C14H10ClN3O4 (P-1) by r2SCAN+rVV10 -> electrons per atom (filled shells, C 2p) 2.6, band centre from the valence band top (filled shells, C 2p) -5.39 eV, electrons per atom (filled shells, H 1s) 0.6, band centre from the valence band top (filled shells, H 1s) -6.64 eV, electrons per atom (filled shells, O 2p) 4.5, band centre from the valence band top (filled shells, O 2p) -4.01 eV
UCrP (P21/m) by DFT (r2SCAN) -> electrons per atom (filled shells, P 3p) 3.4, band centre from the Fermi level (filled shells, P 3p) -4.41 eV
NaMo3O4(PO4)3 (P-1) by r2SCAN+U -> electrons per atom (filled shells, Mo 4d) 3.5, band centre from the valence band top (filled shells, Mo 4d) -5.04 eV, electrons per atom (filled shells, P 3p) 1.0, band centre from the valence band top (filled shells, P 3p) -6.42 eV, electrons per atom (filled shells, O 2p) 4.9, band centre from the valence band top (filled shells, O 2p) -4.03 eV
iron(II) diphosphate (C2/m) by r2SCAN+U -> electrons per atom (filled shells, Fe 3d) 6.1, band centre from the valence band top (filled shells, Fe 3d) -3.36 eV, electrons per atom (filled shells, P 3p) 0.9, band centre from the valence band top (filled shells, P 3p) -6.95 eV, electrons per atom (filled shells, O 2p) 4.9, band centre from the valence band top (filled shells, O 2p) -4.78 eV
barium zinc oxide (R-3m) by DFT (r2SCAN) -> electrons per atom (filled shells, Ba 5p) 5.9, band centre from the valence band top (filled shells, Ba 5p) -10.21 eV, electrons per atom (filled shells, Zn 3d) 9.8, band centre from the valence band top (filled shells, Zn 3d) -5.65 eV, electrons per atom (filled shells, O 2p) 5.4, band centre from the valence band top (filled shells, O 2p) -1.31 eV
K2Zr(NH2)6 (R-3c) by DFT (r2SCAN) -> electrons per atom (filled shells, H 1s) 0.4, band centre from the valence band top (filled shells, H 1s) -6.00 eV
Hf2NbGe2 (P4/mbm) by DFT (r2SCAN) -> electrons per atom (filled shells, Ge 4p) 3.0, band centre from the Fermi level (filled shells, Ge 4p) -3.45 eV
Y8Ge5Se (I-4) by DFT (r2SCAN) -> electrons per atom (filled shells, Y 4d) 2.0, band centre from the Fermi level (filled shells, Y 4d) -2.47 eV, electrons per atom (filled shells, Ge 4s) 1.4, band centre from the Fermi level (filled shells, Ge 4s) -8.46 eV, electrons per atom (filled shells, Ge 4p) 3.2, band centre from the Fermi level (filled shells, Ge 4p) -2.19 eV
Rb2AmTe3O12 (R-3m) by DFT (r2SCAN) -> electrons per atom (filled shells, Te 5s) 0.7, band centre from the valence band top (filled shells, Te 5s) -10.54 eV, electrons per atom (filled shells, Te 5p) 1.2, band centre from the valence band top (filled shells, Te 5p) -6.53 eV, electrons per atom (filled shells, O 2p) 5.0, band centre from the valence band top (filled shells, O 2p) -3.20 eV
CuAsF5 (C2/c) by r2SCAN+U+rVV10 -> electrons per atom (filled shells, F 2p) 5.6, band centre from the valence band top (filled shells, F 2p) -3.32 eV
CsRbTl2Br4 (P2/m) by r2SCAN+rVV10 -> electrons per atom (filled shells, Cs 5p) 6.0, band centre from the valence band top (filled shells, Cs 5p) -7.08 eV, electrons per atom (filled shells, Rb 4p) 6.0, band centre from the valence band top (filled shells, Rb 4p) -9.75 eV, electrons per atom (filled shells, Tl 6s) 2.0, band centre from the valence band top (filled shells, Tl 6s) -3.42 eV
Tl9GdTe6 (I4/m) by r2SCAN+rVV10 -> electrons per atom (filled shells, Te 5s) 1.7, band centre from the valence band top (filled shells, Te 5s) -10.68 eV, electrons per atom (filled shells, Te 5p) 4.4, band centre from the valence band top (filled shells, Te 5p) -1.97 eV
Sc3BSb (Pm-3m) by DFT (r2SCAN) -> electrons per atom (filled shells, Sb 5p) 4.0, band centre from the Fermi level (filled shells, Sb 5p) -3.55 eV
HfP2S6 (P4_2/m) by DFT (r2SCAN) -> electrons per atom (filled shells, Hf 5d) 2.6, electrons per atom (filled shells, P 3p) 2.9, electrons per atom (filled shells, S 3p) 4.5, band centre from the valence band top (filled shells, S 3p) -2.56 eV
MgNi2Ga (P4/mmm) by DFT (r2SCAN) -> electrons per atom (filled shells, Ni 3d) 9.0, band centre from the Fermi level (filled shells, Ni 3d) -1.92 eV, electrons per atom (filled shells, Ga 4s) 1.2, band centre from the Fermi level (filled shells, Ga 4s) -7.51 eV, electrons per atom (filled shells, Ga 4p) 2.7, band centre from the Fermi level (filled shells, Ga 4p) -4.23 eV
Ti3TeO8 (P1) by DFT (r2SCAN) -> electrons per atom (filled shells, Ti 3d) 2.0, band centre from the valence band top (filled shells, Ti 3d) -2.84 eV, electrons per atom (filled shells, Te 5s) 1.4, band centre from the valence band top (filled shells, Te 5s) -7.55 eV, electrons per atom (filled shells, Te 5p) 1.8, band centre from the valence band top (filled shells, Te 5p) -4.16 eV